Simulation summary

1. orthorhombic Sr3AsP (Pmmn, #59): GW (G0W0 from r2SCAN) calculated minimum direct band gap 1.650 eV